First-principles data

bcc Nb(110) deposited on fluorite CaF2(111) / r2SCAN+rVV10 with HSE06 band edges (remark: this method failed a lab check: a barrier's change between two metals on one substrate) / barrier height ΦBn: 2.68 eV / barrier height ΦBp: 6.81 eV
cubic Gd2O3, gadolinium vacancy (V_{Gd}) diffusion, ion charge: 3, path: the easiest / r2SCAN on a learned potential's paths / diffusion energy barrier: 2.31 eV
tetragonal HgCdTe2(100) [zincblende (110)]/tetragonal Sr2ZnN2(001) junction / r2SCAN+rVV10 with HSE06 band edges / Ev(HgCdTe2) - Ev(Sr2ZnN2): -0.68 eV / Ec(HgCdTe2) - Ec(Sr2ZnN2): -1.87 eV
monoclinic Sc6NS2 (P21/c, No. 14) / r2SCAN / Sc 3d electron count per atom (filled states): 1.8 / EF-referenced center of mass of the occupied Sc 3d partial DOS: -1.60 eV / N 2p electron count per atom (filled states): 4.3 / EF-referenced center of mass of the occupied N 2p partial DOS: -4.11 eV / S 3p electron count per atom (filled states): 4.7 / EF-referenced center of mass of the occupied S 3p partial DOS: -5.59 eV
rhombohedral NiSr4O6 (10-11) (R-3c, No. 167), terminated by a half-occupied layer of Ni over O, from the bulk band edges / HSE06 / valence band maximum below the vacuum level: 5.73 eV
monoclinic MgLa4Te7 (Cm, No. 8) / r2SCAN+rVV10 / Pugh's ratio B/G: 2.23 / longitudinal sound velocity: 3.50 km/s / vt: 1.86 km/s / Debye-averaged speed of sound: 2.07 km/s / Debye temperature: 190 K / minimum phonon thermal conductivity: 0.38 W/(m K)
LaAuZnIn (F-43m) / r2SCAN / G-modulus: 22.4 GPa / Young's modulus E: 61.0 GPa / Poisson's ratio: 0.36 / ρ: 9.46 g cm⁻³ / B: 74.8 GPa / A^U: 0.00
BiInSn2S5 (Cmc21) / r2SCAN+rVV10 / effective electron mass in the a direction: 0.24 mₑ / electron mass parallel to the c-axis: 0.60 mₑ / b-axis electron effective mass: 0.88 mₑ
CaLaZn4 (Imm2) / r2SCAN / G-modulus: 21.1 GPa / Young's modulus E: 55.6 GPa / Poisson's ratio: 0.31 / ρ: 5.65 g cm⁻³ / B: 49.2 GPa / A^U: 0.90
tetragonal AlCu2Sc3 (P4/mmm, No. 123), point defect V_{Cu}×, Cu-rich / r2SCAN / E_f (unrelaxed): 1.23 eV / net moment change: 0.0 μ_B
hexagonal MoP (10-10) (P-6m2, No. 187), terminated by Mo over P and, on the other side, terminated by P over Mo / r2SCAN / surface energy γ̄ (mean of top and bottom surfaces): 2.29 J m⁻² / average of the principal surface stresses (mean of both faces, tension positive): 0.8 N/m
monoclinic IrAg2BaF8 (P2/m, No. 10), +1.5% biaxial strain in the (100) plane / r2SCAN / net magnetization: 0.08 Bohr magnetons per atom
tetragonal Zn3Rh4Cr (P4/mmm, No. 123) / r2SCAN / B0: 200 GPa
orthorhombic BaGeO3(001)/tetragonal GeO2(100) / r2SCAN+rVV10 / work per unit area to separate the interface into two free surfaces: 0.96 J m⁻² / shortest nearest-neighbour distance across the interface: 1.94 Å / dipole potential step across the interface: -3.75 eV
tetragonal ZnLaPO (P4/nmm, No. 129), point defect Ni_{Zn} / HSE06 / acceptor level (0/-1) above Ev: 0.63 eV / acceptor level (0/-1) below Ec: 0.80 eV
monoclinic TaC10N2H10Cl4 (C2/m, No. 12) / r2SCAN+rVV10 / mean Bader charge on nitrogen atoms: -1.40 e / mean Bader charge on hydrogen atoms: 0.09 e / mean Bader charge on tantalum atoms: 2.44 e / mean Bader charge on carbon atoms: 0.19 e / mean Bader charge on chlorine atoms: -0.62 e
tetragonal PbNi6Ti (P4/mmm, No. 123) / rMS-RPBEl / E_f: -0.17 eV atom⁻¹
orthorhombic Hg2Be2STe3 (Pmm2, No. 25) / GLLB-SC / reciprocal of the direction-averaged inverse hole effective mass: 0.177 mₑ
cubic HfMgF6 (Fm-3m, No. 225) / r2SCAN / ρ: 4.18 g cm⁻³ / ΔE vs. competing phases: -10 meV/atom / cohesive energy: 5.66 eV atom⁻¹
orthorhombic WVB4 (Pmma, No. 51), 2 + 2 superlattice / PBEsol / elastic Debye temperature θD: 740.3 K
orthorhombic ZrHoLiS4 (Imma, No. 74) / r2SCAN / energy separation ΔE to the next valence band: 0.03 eV
orthorhombic Zn8SSe2Te5 (Pmm2, No. 25) / PET-OMAD-S+D3(BJ) (machine-learned potential) (remark: without LO-TO splitting) / highest optical phonon frequency at Γ: 309 1/cm
tetragonal Au2Ca2Ba (I4/mmm, No. 139), point defect Ga_{Au}, 1 in 10 / HSE06 / density of electronic states g(E) within roughly 0.4 eV on either side of the Fermi level: 0.621 states/eV per atom
orthorhombic IrSnCuS4 (Imma, No. 74) / r2SCAN+SOC (remark: The undoped crystal's own electrons and holes change the coefficient by 10 μV/K or more up to 10¹⁹ per cm³ at 900 K, and the second set's often at heavier doping and lower temperature too. Those values hang on the gap, and on giving electrons and holes the same relaxation time. r2SCAN usually makes a gap too narrow. HSE06 gives these bands a gap of 1.54 eV) / intrinsic thermopower at 600 K: -311 uV/K / intrinsic thermopower at 900 K: -323 uV/K
MgCd3Te4 (P3m1), +2% uniaxial strain along [1-100] / HSE06 / lowest zone-center optical phonon frequency (negative if imaginary): 25.07 1/cm
orthorhombic WUB4 (Cmmm, No. 65) / r2SCAN / rms displacement of B along the a axis at 298 K: 0.058 Å / rms displacement of B along the b axis at 298 K: 0.059 Å / √⟨u_c²⟩ of B at 298 K: 0.064 Å
monoclinic Fe3O10Te3Cl (P21/c, No. 14) / r2SCAN+U / mean Bader charge on iron atoms: 1.97 e / mean Bader charge on tellurium atoms: 2.40 e / mean Bader charge on chlorine atoms: -0.67 e / mean Bader charge on oxygen atoms: -1.24 e
tetragonal AlLiO2 (I-42d, No. 122) / PBEsol / lowest zone-center optical phonon frequency (negative if imaginary): 290.9 1/cm / direction-averaged optical dielectric constant: 2.871 / orientationally averaged refractive index in the long-wavelength limit: 1.694 / double refraction (ne − no): 0.021; vs measured: AlLiO2 (phase not stated): refractive index = 1.6223 (at 589 nm, middle principal value)
orthorhombic Ac2LiHS3 (Immm, No. 71) / r2SCAN / principal component of the electric field gradient at the hydrogen site: 0.093 ×10²¹ V/m² / EFG asymmetry parameter η at the H site: 0.22 / H quadrupolar coupling magnitude: 0.0064 MHz / highest H NQR frequency: 0.0052 MHz
hexagonal PbCuTm (P63mc, No. 186) / r2SCAN / N_5d(EF) of Tm in states/(eV·Tm atom): 0.22 / N_3d(EF) of Cu in states/(eV·Cu atom): 0.033 / N_6s(EF) of Pb in states/(eV·Pb atom): 0.004 / N_6p(EF) of Pb in states/(eV·Pb atom): 0.074
monoclinic Y6Si2Te3Se (C2/m, No. 12) / r2SCAN+rVV10 / ρλ product along the least favorable axis: 35.7 ×10⁻¹⁶ Ω m²
jalpaite (CuAg3S2) / r2SCAN-L / E_f: -0.13 eV atom⁻¹